HISS run on CoPtNiGa [P4/nmm] finished: net moment = 0.60 μB per atom
r²SCAN run on RuAsSe [P2₁/c, No. 14] finished: gap slope with pressure = 6.3 meV/GPa, calculated gap slope with log volume = -0.95 eV, calculated least direct gap slope with log volume = -1.34 eV, hydrostatic bulk modulus = 149 GPa